[PBEsol] Sn₅S₂SeTe₂ [R3̄m]: volume of the conventional unit cell (hexagonal axes) = 809.0 Å³, number of atoms in the cell = 30
[PBEsol] InGa₂ScN₄ [P4̄2m]: volume of the unit cell (8 atoms) = 104.2 Å³, volume per atom = 13.03 Å³
[r2SCAN] α″-Fe₈N: cell volume (Z = 2) = 202.0 Å³
[EAM (force field)] Al₂Mo [Fm3̄m]: unit-cell volume = 254.4 Å³, number of atoms in the cell = 12, volume per atom = 21.20 Å³
[HSE06] In₃AlO₆ [R3]: unit cell volume (hexagonal axes) = 344.1 Å³, number of formula units Z = 3
[r2SCAN+D3(BJ)] zirconium silicon telluride [P4/nmm]: conventional cell volume (6 atoms) = 134.0 Å³
[r2SCAN+rVV10] ammonium dihydrogen arsenate [I4̄2d]: volume of the conventional unit cell (48 atoms) = 436.8 Å³
[PBEsol+D3(BJ)] Cs₂MgI₄ [I4/mmm]: cell volume (Z = 2) = 587.8 Å³
[HSE06] TaMoGe₂Si₂ [Amm2]: cell volume (Z = 2) = 175.7 Å³
[LDA] TaMn2Ga [P4/mmm]: volume of the conventional unit cell (Z = 1) = 50.72 Å³
[BEEF-vdW] Hf₂TaSe₄Te₂ [P3m1]: unit cell volume = 249.9 Å³, number of formula units Z = 1
[optPBE-vdW] ScTaBi [I4/mmm]: unit cell volume (12 atoms) = 270.8 Å³
[r2SCAN+rVV10] Sr₁₆Ge₃As₂Te₇ [P1]: cell volume (28 atoms) = 932.4 Å³
[r2SCAN] HfOsSi [Ima2]: unit cell volume = 559.8 Å³, number of atoms in the cell = 36
[r2SCAN] Pb5Ge2Si3 [Imm2]: unit cell volume = 599.6 Å³, number of formula units Z = 2
[vdW-DF-C09] PdNiCu2Sn4 [P-3m1]: unit-cell volume = 149.0 Å³, number of formula units Z = 1, volume per atom = 18.62 Å³
[PBEsol] MgZnO₂ [Pmc2₁]: volume of the conventional unit cell = 94.84 Å³, number of formula units Z = 2
[HSE06] Ca₃ScTi₂O₉ [P3̄m1]: volume of the unit cell (15 atoms) = 180.9 Å³
[r2SCAN+U] CoPdZrO₆ [Pca2₁]: volume of the conventional unit cell = 728.6 Å³, number of formula units Z = 8
[PET-OMAD-S (machine-learned potential)] HfNbN₂ [P4/mmm]: unit-cell volume = 43.68 Å³, number of formula units Z = 1
[PBE] BaCaSn₂O₆ [P4/mmm]: volume of the conventional unit cell = 140.4 Å³, number of formula units Z = 1, volume per atom = 14.04 Å³
[r2SCAN] SrNiSn₃ [I4mm]: conventional cell volume = 245.3 Å³, number of atoms in the cell = 10, volume per atom = 24.53 Å³
[r2SCAN] Ag₁₆Mg₈Ge₇O₂₈(CO₄) [I4̄]: unit cell volume = 1715 Å³, number of formula units Z = 2
[r2SCAN] LaAuZnGa₂ [I4̄m2]: unit cell volume = 201.6 Å³, number of formula units Z = 2, volume per atom = 20.16 Å³